Calculated properties

| Crystal | Symmetry | Theory | Result |
|---|---|---|---|
| Ba$_3$Ge$_2$B$_6$O$_{16}$ | P$\bar{1}$ | r²SCAN | per-atom electron population of the occupied Ba(5p) states 5.9; occupied Ba 5p band centre relative to the VBM -10.24 eV; per-atom electron population of the occupied Ge(4s) states 0.6; occupied Ge 4s band centre relative to the VBM -8.26 eV; per-atom electron population of the occupied Ge(4p) states 1.0; occupied Ge 4p band centre relative to the VBM -4.98 eV |
| Na$_3$YIn$_2$O$_6$ | C2/m | r²SCAN | per-atom electron population of the occupied Y(4d) states 1.2; occupied Y 4d band centre relative to the VBM -2.25 eV; per-atom electron population of the occupied In(5s) states 0.6; occupied In 5s band centre relative to the VBM -4.19 eV; per-atom electron population of the occupied In(5p) states 0.7; occupied In 5p band centre relative to the VBM -2.36 eV |
| ZrCu$_6$Zn$_6$ | Immm | r²SCAN | per-atom electron population of the occupied Zr(4d) states 3.6; DOS-weighted average of E − E$_F$ over occupied Zr 4d states -1.94 eV; per-atom electron population of the occupied Cu(3d) states 9.8; DOS-weighted average of E − E$_F$ over occupied Cu 3d states -3.28 eV; per-atom electron population of the occupied Zn(3d) states 10; DOS-weighted average of E − E$_F$ over occupied Zn 3d states -7.51 eV |
| La$_4$Ag$_5$Sb$_7$ | I$\bar{4}$2m | r2SCAN+rVV10 | per-atom electron population of the occupied Sb(5s) states 1.6; DOS-weighted average of E − E$_F$ over occupied Sb 5s states -9.24 eV; per-atom electron population of the occupied Sb(5p) states 3.6; DOS-weighted average of E − E$_F$ over occupied Sb 5p states -2.44 eV |